Simulation summary

Within DFT (r2SCAN), Nb8Ge (Fmmm) is found to have a B0 of 176 GPa.
Y2ZnAl3 (P3m1) was studied in PET-OMAD-S (machine-learned potential), where its B0 equals 72 GPa.
Within r2SCAN+rVV10, Mg3Hg2Se5 (I-4m2) is found to have a B0 of 52 GPa.
Within DFT (r2SCAN), Y2Zn7Ga (P-4m2) is found to have a B0 of 86 GPa.